Within r2SCAN meta-GGA, tetragonal MgCoPtIn [P4/mmm, no. 123] is found to have a formation energy per atom of -0.27 eV/atom.